First-principles data

tetragonal Ni$_3$Cu$_4$ [I4/mmm] was studied in MACE-MPA-0 (machine-learned potential), where its volume of the conventional unit cell equals 161.3 Å³, its number of formula units Z equals 2 and its volume per atom equals 11.52 Å³.
Within HSE06 hybrid DFT, tetragonal Cd$_2$Y$_6$Ga$_3$Si [I4mm] is found to have a unit cell volume (Z = 2) of 568.4 Å³.
Cu2SnSiP4 [Ama2] was studied in r2SCAN meta-GGA, where its unit cell volume equals 616.0 Å³ and its number of formula units Z equals 4.
trigonal InSc$_2$AlO$_5$ [P3m1] was studied in rev-vdW-DF2, where its unit cell volume (Z = 1) equals 118.9 Å³ and its volume per atom equals 13.21 Å³.
triclinic MgInGaTe$_2$S$_2$ [P1] was studied in r2SCAN meta-GGA, where its volume of the unit cell (7 atoms) equals 201.7 Å³ and its volume per atom equals 28.82 Å³.
tetragonal Sm$_8$IrPd$_7$Sb$_{16}$ [I$\bar{4}$m2] was studied in r2SCAN meta-GGA, where its unit-cell volume (Z = 2) equals 1547 Å³.
Within r2SCAN meta-GGA, orthorhombic NiZnSb [Pnma] is found to have a volume of the unit cell of 204.1 Å³, a number of atoms in the cell of 12 and a volume per atom of 17.01 Å³.
Within GFN1-xTB (tight binding), trigonal W$_2$SSe$_3$ [P$\bar{3}$m1] is found to have a volume of the conventional unit cell of 220.5 Å³ and a number of formula units Z of 2.
Within r²SCAN+D4, orthorhombic SbSCl (antimony sulfochloride) [Pna2$_1$] is found to have a unit cell volume (12 atoms) of 308.9 Å³.
Within optB86b-vdW, cubic KCu$_3$MnS$_4$ [P$\bar{4}$3m] is found to have a volume of the unit cell of 188.1 Å³ and a number of formula units Z of 1.
tetragonal NbAs$_2$ (niobium diarsenide) [I4/mmm] was studied in DFT (PBEsol), where its conventional cell volume (6 atoms) equals 97.97 Å³.
Within r2SCAN meta-GGA, hexagonal NaY$_6$Zr$_2$N$_9$ [P$\bar{6}$m2] is found to have a conventional cell volume (Z = 1) of 254.5 Å³.
Within rMS-RPBEl, tetragonal CaLaIr [I4mm] is found to have a unit cell volume of 176.1 Å³, a number of atoms in the cell of 6 and a volume per atom of 29.35 Å³.
Within DFT (PBE), tetragonal SrCr$_2$As$_2$ [I4/mmm] is found to have a cell volume (Z = 2) of 202.0 Å³.
monoclinic ThNi$_2$B$_2$ [C2/c] was studied in r2SCAN meta-GGA, where its cell volume equals 257.0 Å³ and its number of atoms in the cell equals 20.
AlCu [P4/mmm] was studied in DFT (PBEsol), where its cell volume V (Z = 3) equals 81.48 Å³.